Calculated properties

Within r2SCAN, Cr3NiPt12 (P4/mmm) is found to have a states at Fermi level with spin-orbit coupling of 1.19 per eV per atom and a cohesive energy with spin-orbit coupling of 5.06 eV/atom. Within r2SCAN, IrGa2Sn (Cmcm) is found to have a states at Fermi level with spin-orbit coupling of 0.29 per eV per atom. FePd3Au (C2/c) was studied in r2SCAN, where its states at Fermi level with spin-orbit coupling equals 0.59 per eV per atom. Within r2SCAN, Sc5ZnSn3 (P63/mcm) is found to have a states at Fermi level with spin-orbit coupling of 0.72 per eV per atom. Within r2SCAN+rVV10, CsK2Pt3P2 (R-3m) is found to have a states at Fermi level with spin-orbit coupling of 0.60 per eV per atom. Li5IrO6 (C2/m) was studied in r2SCAN, where its states at Fermi level with spin-orbit coupling equals 0.33 per eV per atom and its cohesive energy with spin-orbit coupling equals 4.29 eV/atom. Within r2SCAN, Ca2Pt4InSi3 (P-4m2) is found to have a states at Fermi level with spin-orbit coupling of 0.46 per eV per atom. CeSbN (P4/nmm) was studied in r2SCAN, where its states at Fermi level with spin-orbit coupling equals 0.66 per eV per atom. TaNiB (P21/m) was studied in r2SCAN, where its states at Fermi level with spin-orbit coupling equals 0.30 per eV per atom and its cohesive energy with spin-orbit coupling equals 6.74 eV/atom. Ir2AuIn4 (R-3m) was studied in r2SCAN, where its states at Fermi level with spin-orbit coupling equals 0.45 per eV per atom. Within r2SCAN, Hf3Ga3Al2 (Cmcm) is found to have a states at Fermi level with spin-orbit coupling of 0.32 per eV per atom. Within r2SCAN, Sc4GaTe2Se (P2/m) is found to have a states at Fermi level with spin-orbit coupling of 0.38 per eV per atom. Within r2SCAN+rVV10, La2SbAs (R-3m) is found to have a states at Fermi level with spin-orbit coupling of 0.08 per eV per atom. Within r2SCAN, ScNiSn3 (Cmmm) is found to have a states at Fermi level with spin-orbit coupling of 0.32 per eV per atom. Within r2SCAN, La2Zn7Sn (P-4m2) is found to have a states at Fermi level with spin-orbit coupling of 0.41 per eV per atom. MgAgSn2 (P4/mmm) was studied in r2SCAN, where its states at Fermi level with spin-orbit coupling equals 0.33 per eV per atom. Within r2SCAN, PbTa3S6 (P63/mcm) is found to have a states at Fermi level with spin-orbit coupling of 0.27 per eV per atom. Sc2Pt3Sn (P-3m1) was studied in r2SCAN, where its states at Fermi level with spin-orbit coupling equals 0.47 per eV per atom. Within r2SCAN, CoRh2Pt5 (Fmmm) is found to have a states at Fermi level with spin-orbit coupling of 1.07 per eV per atom and a cohesive energy with spin-orbit coupling of 5.16 eV/atom. Within r2SCAN, CaRhIr2Al4 (R-3m) is found to have a states at Fermi level with spin-orbit coupling of 0.13 per eV per atom and a cohesive energy with spin-orbit coupling of 5.18 eV/atom. Within r2SCAN+rVV10, BaCuTe2Se4 (I-42m) is found to have a states at Fermi level with spin-orbit coupling of 0.43 per eV per atom. Within r2SCAN, Sr2CaTaO6 (C2/m) is found to have a states at Fermi level with spin-orbit coupling of 0.62 per eV per atom. BiCu3Se4 (I-42m) was studied in r2SCAN, where its states at Fermi level with spin-orbit coupling equals 0.55 per eV per atom. Within r2SCAN, U3Cu2Sb3 (P63/mmc) is found to have a states at Fermi level with spin-orbit coupling of 0.47 per eV per atom.